DFT results

Formula; Space group; Functional; Calculated least direct gap [eV]; Calculated band gap with spin-orbit coupling [eV]; Calculated least direct gap with spin-orbit coupling [eV]
K2TiSb2S6; C2/m; HSE06; 1.21; 1.12; 1.19